r²SCAN gives orthorhombic Al$_{4}$NiCoY$_{2}$ (Amm2) a ⟨ε$_{2}$^inter⟩ (800–2500 nm) of 27.

HSE06 with r2SCAN's spin-orbit shift predicts that PdSe2 on InSe has a computed energy gap of InSe of 2.39 eV and a computed energy gap of PdSe$_{2}$ of 2.25 eV.

r2SCAN shifted to the HSE06 gap gives tetragonal VCuF$_{6}$ (I4/mmm) a static refractive index n(0) of 1.54, an optical dielectric constant of 2.38, a n(589 nm) of 1.56, a long-wavelength refractive-index anisotropy of 0.051, an optical anisotropy Δn (589 nm) of 0.050 and a reciprocal dispersive power of 35.

r²SCAN gives Ta2Be3Al (P63/mmc) a product of resistivity and electron mean free path along the least favourable axis of 22.0 ×10⁻¹⁶ Ω m².

r2SCAN+rVV10 gives Ba2SrTe3 (P-3m1) (at 600 K) a κ$_{ph}$ ∥ a of 2.9 W/m·K, a lattice thermal conductivity κ$_{l}$ in the b direction of 2.9 W/m·K and a κ$_{L}$,c of 3.0 W/m·K.

r2SCAN+U predicts that monoclinic Ti$_{2}$O$_{3}$ (C2) has a formation energy per atom of -3.1 eV per atom. Experimentally, Ti2O3 (trigonal, R-3c) has a formation enthalpy of -1521 kJ/mol (298 K).

r²SCAN gives monoclinic Y$_{6}$Ge$_{2}$PSe$_{3}$ (C2/m) a Bader volume averaged over Y sites of 15.9 Å3, a Bader volume averaged over Ge sites of 34.1 Å3, a Bader volume averaged over P sites of 31.7 Å3 and a Bader volume averaged over Se sites of 33.1 Å3.

r²SCAN predicts that Sb4N6Se (Pnnm) has an electron band mass of 0.29 m0.

r²SCAN predicts that triclinic Al$_{3}$Ca$_{6}$Si$_{8}$N$_{18}$ (P1) has a Si–N nearest-neighbor distance of 1.68 Å, an Al–N nearest-neighbor distance of 1.83 Å and a Ca–N nearest-neighbor distance of 2.25 Å.

r²SCAN gives LaCuO3 (Ama2) a La-projected ⟨ω$_{ph}$⟩ of 137 1/cm, a Cu-projected ⟨ω$_{ph}$⟩ of 276 1/cm and an O-projected ⟨ω$_{ph}$⟩ of 412 1/cm.

r²SCAN predicts that orthorhombic AlRu$_{6}$Zr$_{5}$ (Immm) has a product of resistivity and electron mean free path along the least favourable axis of 27.7 ×10⁻¹⁶ Ω m².

r²SCAN gives MnPd6Sb (P4/mmm) a total magnetic moment per atom of 0.0 μB/atom.